CuRhCa₃ (P2₁/m, #11)
functional: PBEsol+DMFT
coefficient of the T-linear term in the electronic heat capacity: 3.450 mJ/(mol K²)

NiFeMn (Imm2, #44)
functional: PBEsol+DMFT
coefficient of the T-linear term in the electronic heat capacity: 28.497 mJ/(mol K²)

TiZr₅N₆ (P3̄m1, #164)
functional: PBEsol+DMFT
coefficient of the T-linear term in the electronic heat capacity: 8.30 mJ/(mol K²)

V₂Hf₂C₃N (C2/m, #12)
functional: PBEsol+DMFT
coefficient of the T-linear term in the electronic heat capacity: 6.136 mJ/(mol K²)

L12 Pt₃Ti
functional: PBEsol+DMFT
coefficient of the T-linear term in the electronic heat capacity: 3.104 mJ/(mol K²)

Ti6Fe2Co3Ir (I4mm)
functional: PBEsol+DMFT
coefficient of the T-linear term in the electronic heat capacity: 52.30 mJ/(mol K²)

Al₃Co₂Fe₂Si (P4mm, #99)
functional: PBEsol+DMFT
coefficient of the T-linear term in the electronic heat capacity: 13.944 mJ/(mol K²)

Pt₂CoHf (P4/mmm, #123)
functional: PBEsol+DMFT
coefficient of the T-linear term in the electronic heat capacity: 18.112 mJ/(mol K²)

In2CoSn (P63/mmc)
functional: PBEsol+DMFT
coefficient of the T-linear term in the electronic heat capacity: 15.236 mJ/(mol K²)

ScTiAg4 (P4/mmm), on the lattice of ScTiCu4
functional: PBEsol+DMFT
coefficient of the T-linear term in the electronic heat capacity: 15.000 mJ/(mol K²)

MnTiLaB₂ (F222, #22)
functional: PBEsol+DMFT
coefficient of the T-linear term in the electronic heat capacity: 25.260 mJ/(mol K²)

cobaltous chromate (CoCrO4) (Cmcm, #63)
functional: PBEsol+DMFT
coefficient of the T-linear term in the electronic heat capacity: 27.732 mJ/(mol K²)

WHfCrN₃ (P3m1, #156), in the unit cell of CrTiWN₃
functional: PBEsol+DMFT
coefficient of the T-linear term in the electronic heat capacity: 9.018 mJ/(mol K²)

NiSrS₃ (P6₃/mmc, #194)
functional: PBEsol+DMFT
coefficient of the T-linear term in the electronic heat capacity: 3.945 mJ/(mol K²)

Sn₃In₂Pd₃ (R3̄m, #166)
functional: PBEsol+DMFT
coefficient of the T-linear term in the electronic heat capacity: 6.200 mJ/(mol K²)

NbW2B6 (R-3m)
functional: PBEsol+DMFT
coefficient of the T-linear term in the electronic heat capacity: 7.047 mJ/(mol K²)

Ni₂HoGe₂ (100) surface (I4/mmm, #139), t_film = 4.0 Å
functional: PBEsol+DMFT
remark: not the ground state
coefficient of the T-linear term in the electronic heat capacity: 9.295 mJ/(mol K²)

TaTiSb (001) surface (I4/mmm, #139), t_film = 7.1 Å
functional: PBEsol+DMFT
coefficient of the T-linear term in the electronic heat capacity: 5.457 mJ/(mol K²)

TiTa (P4/nmm, #129), biaxially strained by -3% in the (100) plane
functional: PBEsol+DMFT
coefficient of the T-linear term in the electronic heat capacity: 10.972 mJ/(mol K²)

MoRu₂Nb₃ (Amm2, #38)
functional: PBEsol+DMFT
coefficient of the T-linear term in the electronic heat capacity: 13.200 mJ/(mol K²)

C11b AlCr₂
functional: PBEsol+DMFT
coefficient of the T-linear term in the electronic heat capacity: 9.867 mJ/(mol K²)

NbSn₂Te₄ (C2/m, #12)
functional: PBEsol+DMFT
coefficient of the T-linear term in the electronic heat capacity: 10.941 mJ/(mol K²)

RuAu7 (I4/mmm)
functional: PBEsol+DMFT
coefficient of the T-linear term in the electronic heat capacity: 21.800 mJ/(mol K²)

Fe2Al3Ga (Fd-3m)
functional: PBEsol+DMFT
remark: doubtful: the k-mesh, or the interpolation on it, may be too coarse
coefficient of the T-linear term in the electronic heat capacity: 18.702 mJ/(mol K²)

Ta2WMoN4 (P3m1)
functional: PBEsol+DMFT
coefficient of the T-linear term in the electronic heat capacity: 6.744 mJ/(mol K²)

YPd4Cu2Si (R-3m)
functional: PBEsol+DMFT
coefficient of the T-linear term in the electronic heat capacity: 8.512 mJ/(mol K²)

NiCu₅Pt (P1, #1)
functional: PBEsol+DMFT
coefficient of the T-linear term in the electronic heat capacity: 8.806 mJ/(mol K²)

NiIrSrP₂ (I4̄m2, #119), in the unit cell of CaIrNiP₂
functional: PBEsol+DMFT
coefficient of the T-linear term in the electronic heat capacity: 8.775 mJ/(mol K²)

NiSrP₆ (C2/m, #12), in the unit cell of SrPdP₆
functional: PBEsol+DMFT
coefficient of the T-linear term in the electronic heat capacity: 0.640 mJ/(mol K²)

Mo₂TaSi₂C₅ (P3m1, #156)
functional: PBEsol+DMFT
coefficient of the T-linear term in the electronic heat capacity: 12.70 mJ/(mol K²)

TiYGe (100) surface (I4/mmm, #139), t_film = 4.0 Å
functional: PBEsol+DMFT
coefficient of the T-linear term in the electronic heat capacity: 22.077 mJ/(mol K²)

Ni2Cu4Sn7Sb (Pm)
functional: PBEsol+DMFT
coefficient of the T-linear term in the electronic heat capacity: 13.09 mJ/(mol K²)